[PBEsol] Pt2Be (No. 63): magnetic moment = 0.00 μB per atom
[r2SCAN+rVV10] RhTeBr (C2/m): magnetic moment = 0.00 μB per atom
[r2SCAN+D4] SbNF8 (No. 8): magnetic moment = 0.00 μB per atom
[r2SCAN+U] K2UTcO6 (No. 225): magnetic moment = 0.00 μB per atom
[r2SCAN] NaBaGaH6 (No. 216): magnetic moment = 0.00 μB per atom
[r2SCAN] Hf4Nb5H7 (No. 107): magnetic moment = 0.00 μB per atom
[r2SCAN] Ca2N2(CN2) (C2/m): magnetic moment = 0.00 μB per atom
[r2SCAN] LiN (No. 175): magnetic moment = 0.00 μB per atom
[r2SCAN] Tl2SrCl4 (No. 123): magnetic moment = 0.00 μB per atom
[r2SCAN] RhSbSe2S (No. 62): magnetic moment = 0.00 μB per atom
[r2SCAN] Ni6Al7 (No. 166): magnetic moment = 0.00 μB per atom
[r2SCAN] WCoP (No. 62): magnetic moment = 0.00 μB per atom
[PBE0] B1 RbF: magnetic moment = 0.00 μB per atom
[r2SCAN] Ti3Re3Si2B (No. 189): magnetic moment = 0.00 μB per atom
[r2SCAN+U] TiV2O5 (No. 9): magnetic moment = 0.00 μB per atom
[PBE] Ta3W5ReRu (No. 99): magnetic moment = 0.00 μB per atom
[r2SCAN] tetragonal YPO4: magnetic moment = 0.00 μB per atom
[r2SCAN] NaMn2SnS6 (C2/m) (remark: the magnetic order is undecided): magnetic moment = 0.00 μB per atom
[r2SCAN] SrSi (No. 14): magnetic moment = 0.00 μB per atom
[r2SCAN] Rb2ScInO4 (No. 6): magnetic moment = 0.00 μB per atom
[r2SCAN] Ruddlesden–Popper Li2La2Ti3O10: magnetic moment = 0.00 μB per atom
[r2SCAN] Ta2Ni3S8 (No. 55): magnetic moment = 0.00 μB per atom
[r2SCAN+D4] TiGeTe3 (No. 62): magnetic moment = 0.00 μB per atom
[r2SCAN+rVV10] SnS2 (No. 163): magnetic moment = 0.00 μB per atom